rev-vdW-DF2 gives SnTe [F-43m] a unit-cell volume (Z = 4) of 367.2 Å³.